Computed values

Sn₃AsTeSe in P2₁/m was studied in r2SCAN+rVV10, where its Se 4p partial density of states at the Fermi level per eV per Se atom equals 0.22.
Mg₃₀NbVO₃₂ in P4/mmm was studied in r2SCAN+U, where its DOS effective mass m_d* of the conduction band equals 0.25 mₑ, its effective density of states in the conduction band at 300 K equals 3.2e+18 per cm³, its E(next same-spin CB) − E(lowest CB) equals 0.97 eV, its ΔE from CBM to opposite-spin CBM equals 0.05 eV, its effective hole mass for density of states calculations equals 21 mₑ and its hole effective density of states (Nv) at 300 K equals 2.4e+21 per cm³.